With r2SCAN, we obtain for B$_4$Lu$_3$Ru$_{11}$ [P6/mmm, no. 191] a volume of the conventional unit cell (18 atoms) of 254.7 Å³. Calculations on TiCF7 [P21] with r2SCAN+U+rVV10 yield a volume of the conventional unit cell of 432.0 Å³ and a number of formula units Z of 4. With PBEsol, we obtain for ordered Mg$_{0.4}$Cd$_{0.4}$Hg$_{0.2}$Te [Imm2, no. 44] a volume of the conventional unit cell (20 atoms) of 677.9 Å³ and a volume per atom of 33.90 Å³. With r2SCAN, we obtain for GaK$_2$O$_4$Tl [I$\bar{4}$, no. 82] a volume of the conventional unit cell of 269.8 Å³ and a number of atoms in the cell of 16. Calculations on Ta$_3$W$_8$Zr [P3m1, no. 156] with PET-OMat-S (machine-learned potential) yield a volume of the conventional unit cell of 214.1 Å³ and a number of formula units Z of 1. With PBEsol, we obtain for MoTi [C2/m, no. 12] a volume of the conventional unit cell of 186.1 Å³, a number of atoms in the cell of 12 and a volume per atom of 15.51 Å³. With r2SCAN, we obtain for Re$_8$RuW [Amm2, no. 38] a volume of the conventional unit cell (Z = 2) of 294.2 Å³. With r2SCAN+rVV10, we obtain for CsCdZnCl5 [C2/c] a volume of the conventional unit cell (Z = 4) of 924.2 Å³. With PET-MAD-S 1.6 (machine-learned potential), we obtain for Hg5Zn3S4Se4 [Cm] a volume of the conventional unit cell of 806.4 Å³ and a number of formula units Z of 2. Calculations on Rb2Pu(PO4)2 [P-3] with r2SCAN yield a volume of the conventional unit cell (Z = 1) of 232.4 Å³. With r2SCAN+U, we obtain for Fr3NiCl5 [C2/m] a volume of the conventional unit cell (36 atoms) of 1296 Å³ and a volume per atom of 36.01 Å³. Calculations on calcite-type indium(III) borate with PET-OMAD-S (machine-learned potential) yield a volume of the conventional unit cell (hexagonal axes, 30 atoms) of 315.1 Å³. Calculations on ordered Sc$_{0.375}$In$_{0.375}$Al$_{0.125}$Ga$_{0.125}$N [Cm, no. 8] with LDA yield a volume of the conventional unit cell of 348.3 Å³ and a number of atoms in the cell of 32. With r2SCAN+rVV10, we obtain for Fr$_2$S$_4$TiZn [Fddd, no. 70] a volume of the conventional unit cell of 2020 Å³ and a number of formula units Z of 8. With r2SCAN+U, we obtain for manganous sulfate [Fdd2, no. 43] a volume of the conventional unit cell of 633.6 Å³, a number of formula units Z of 8 and a volume per atom of 13.20 Å³. Calculations on yttrium polyphosphate [Cc, no. 9] with r2SCAN0 yield a volume of the conventional unit cell of 2292 Å³ and a number of formula units Z of 12. With r2SCAN+rVV10, we obtain for BaPbHf2O6 [P4/mmm] a volume of the conventional unit cell of 142.2 Å³ and a number of atoms in the cell of 10. With r2SCAN+rVV10, we obtain for N$_2$ThZn [R$\bar{3}$m, no. 166] a volume of the conventional unit cell (hexagonal axes) of 349.7 Å³ and a number of atoms in the cell of 24. With r2SCAN+rVV10, we obtain for Bi3S4 [C2/m] a volume of the conventional unit cell of 364.3 Å³ and a number of atoms in the cell of 14. With WC, we obtain for cubic dimagnesium germanide a volume of the conventional unit cell (Z = 4) of 258.9 Å³. Calculations on Fe5W3 [R32] with r2SCAN yield a volume of the conventional unit cell (hexagonal axes, Z = 3) of 315.0 Å³. Calculations on ScNiBeN [P4/nmm] with PBE yield a volume of the conventional unit cell (Z = 2) of 88.16 Å³ and a volume per atom of 11.02 Å³. Calculations on w-BN [P63mc] with non-SCC DFTB (tight binding) yield a volume of the conventional unit cell of 25.48 Å³, a number of atoms in the cell of 4 and a volume per atom of 6.370 Å³. With r2SCAN, we obtain for CmRuCu [Imma, no. 74] a volume of the conventional unit cell (12 atoms) of 206.2 Å³.